According to r²SCAN+D3(BJ), Ag substituting for Pb in α-PbO [P4/nmm] (12.5% Ag) has a unit cell dimension a of 4.029 Å, a c-axis lattice parameter of 4.871 Å, an average distance from the impurity site to the 4 nearest atoms of 2.132 Å and a ΔV/V (per-atom volumes) of -1.401 %.
According to r²SCAN+rVV10, Ac<sub>2</sub>SI<sub>2</sub> [R-3m, No. 166] has an unscreened Drude plasma frequency ħω_p of 1.68 eV, a minimum unscreened plasma energy over polarizations of 0.14 eV, a ħω of the lowest plasmon of 2.06 eV, a width of the transparency window above the plasmon of 0.00 eV and an opaque-surface solar absorptance α<sub>sol</sub> of 56 %.
According to r2SCAN, K<sub>2</sub>Pd(NO<sub>3</sub>)<sub>4</sub> [P2<sub>1</sub>/c, No. 14] has a nearest-neighbour N–O distance of 1.22 Å, a nearest-neighbour Pd–O distance of 2.01 Å and a nearest-neighbour K–O distance of 2.73 Å.
According to r2SCAN, La<sub>2</sub>Ir<sub>3</sub>CuP<sub>4</sub> [C222, No. 21] has a unit cell dimension a of 6.004 Å, a cell length b of 6.005 Å and a c-axis lattice parameter of 9.473 Å.